Within r2SCAN+rVV10, actinium nitride (Ac₃N₂) [R3̄m, #166] is found to have a total magnetic moment of 0.00 μB per formula unit.

BeSe (beryllium selenide) [P6₃/mmc, #194] was studied in r2SCAN, where its net moment per formula unit equals 0.00 μB.

Within mBJ, NaSr2Fe2N3 [C2/c] is found to have a net magnetic moment of 0.00 μB/formula unit.

Within HISS, Y2MnCo2 [Immm] (remark: doubtful: it relaxed to a cell whose proportions differ from the given one's by over 8%; other calculations of this phase find no net moment) is found to have a total spin moment of 7.05 μB/formula unit.

the Y-V-Al compound YV₂Al₄ [I4/mmm, #139] was studied in r2SCAN, where its total magnetic moment equals 0.00 μB/formula unit.

Within r2SCAN+rVV10, Ba₄P₂S [Pnma, #62] is found to have a magnetic moment per formula unit of 0.00 μB.

In₄Ge₄O₁₃F [F4̄3m, #216] was studied in r2SCAN, where its magnetic moment per formula unit equals 0.00 μB.

Within r2SCAN+rVV10, tin niobium selenide (SnNbSe₄) [P312, #149] (remark: the magnetic order is undecided) is found to have a net moment per formula unit of 0.9 μB.

Within r2SCAN, vanadium gallium fluoride (VGaF₃) [Pm3̄m, #221] is found to have a total spin moment of 0.00 μB per formula unit.

Within PBE+U, barium iron oxide (BaFeO₃) [R3m, #160] is found to have a total spin moment per formula unit of 1.5 μB.

Within r2SCAN, rubidium actinium tantalum oxide (RbAcTa₂O₇) [P4/mmm, #123] is found to have a total magnetic moment of 0.00 μB/formula unit.

silver gold selenide (AgAuSe₂) [P4₂/mmc, #131] was studied in r2SCAN, where its total magnetic moment equals 0.00 μB/formula unit.

the Fe-Co-Pt-Ni compound Fe₂CoPt₂Ni [P4mm, #99] was studied in r2SCAN+rVV10 (remark: another spin order may be lower), where its net moment per formula unit equals 9.66 μB.

BiTeI (bismuth telluroiodide) [P3m1, #156] was studied in vdW-DF-cx, where its magnetic moment per formula unit equals 0.00 μB.

cesium rubidium phosphide (Cs₆RbP) [C2/c, #15] was studied in r2SCAN (remark: the magnetic order is undecided), where its net moment per formula unit equals 0.41 μB.

Within r2SCAN, Zn₂As₂O₇ (zinc pyroarsenate) [C2/c, #15] is found to have a total spin moment of 0.00 μB/formula unit.